Simulation summary

Ba2Ga7Al (P-4m2) by DFT (r2SCAN) => bulk modulus K 55 GPa
NiTi4S8 (C2/m) by DFT (r2SCAN) => bulk modulus K 65 GPa
In2SeS (P4/mmm), 1 + 1 superlattice by MACE-MPA-0 (machine-learned potential) => bulk modulus K 28 GPa
SrMgIn2 (Pnma) by r2SCAN+rVV10 => bulk modulus K 41 GPa
Mn2SnSe4 (Pnma) by r2SCAN+rVV10 => bulk modulus K 52 GPa
ordered InSb0.5P0.5 (No. 115) by r2SCAN+rVV10 => bulk modulus K 56 GPa
Co2NbSc (No. 123) by DFT (r2SCAN) => bulk modulus K 139 GPa
Ta3Al2C2 (R-3m) by DFT (r2SCAN) => bulk modulus K 189 GPa
Ga3InP2Sb2 (No. 5) by PET-OMAD-S (machine-learned potential) => bulk modulus K 59 GPa
VCoO4 (No. 12) by r2SCAN+U => bulk modulus K 185 GPa
IrMnBaAs2 (No. 119) by DFT (r2SCAN) => bulk modulus K 73 GPa
Ca2MnO3 (I4/mmm) by r2SCAN+U => bulk modulus K 125 GPa
Al5CuPtBa (No. 44) by DFT (r2SCAN) => bulk modulus K 78 GPa
KGeNbO5 (No. 2) by r2SCAN+rVV10 => bulk modulus K 72 GPa
strontium metavanadate (No. 15) by DFT (PBEsol) => bulk modulus K 30 GPa
Ni2Sc3 (No. 139) by DFT (r2SCAN) => bulk modulus K 89 GPa